First-principles data

According to r2SCAN, Ba3O (space group R-3) has a unit cell volume (hexagonal axes) of 976.3 Å³ and a number of atoms in the cell of 24.
According to EAM (force field), Fe2Co6PdPtNi6 (space group I-42m) has a unit cell volume of 367.3 Å³, a number of atoms in the cell of 32 and a volume per atom of 11.48 Å³.
At the r2SCAN level, SrCuGa6 (space group P4/mmm) shows a unit cell volume of 151.1 Å³, a number of formula units Z of 1 and a volume per atom of 18.88 Å³.
At the LDA level, Pb2SnHfO6 (space group P4/mmm) shows a unit cell volume of 133.2 Å³ and a number of formula units Z of 1.
According to r²SCAN+rVV10, silver(I) selenate (Ag2SeO4) (space group Fddd) has a unit cell volume of 777.8 Å³ and a number of atoms in the cell of 56.
According to r2SCAN, NiIrO3 (space group R-3) has a unit cell volume (hexagonal axes, 30 atoms) of 308.4 Å³ and a volume per atom of 10.28 Å³.
At the PBE level, Cs2PbZnBr6 (space group Pmm2) shows a unit cell volume (10 atoms) of 368.5 Å³.
According to r²SCAN+rVV10, C3HF6KO4S2 (space group C2/c) has a unit cell volume of 1771 Å³, a number of formula units Z of 8 and a volume per atom of 13.02 Å³.
At the PET-MAD-S 1.6 (machine-learned potential) level, Li2InAlSe4 (space group I-4) shows a unit cell volume of 396.0 Å³ and a number of formula units Z of 2.
At the LDA level, RbK2NaI4 (space group P2/m) shows a unit cell volume of 312.4 Å³, a number of formula units Z of 1 and a volume per atom of 39.05 Å³.
At the HSE06 level, RbSbO3 (space group Pm-3m) shows a unit cell volume of 64.45 Å³, a number of formula units Z of 1 and a volume per atom of 12.89 Å³.
At the HSEsol level, TbAgTe2 (space group P-42_1m) shows a unit cell volume of 231.7 Å³, a number of formula units Z of 2 and a volume per atom of 28.96 Å³.